Simulation summary

1. InIrSm(11-21) slab [P-62m]: RPBE adsorption energy of O by RPBE -1.19 eV
2. Pt₂ScSi(130) slab [Cmcm]: RPBE adsorption energy of O by RPBE -1.31 eV